Computed values

compound  symmetry  theory  result
ZrNbRu  I4mm  mBEEF  unit cell volume 104.8 Å³; number of atoms in the cell 6
Zn2NiSeO6  R3  r2SCAN+U  unit cell volume (hexagonal axes, 30 atoms) 300.0 Å³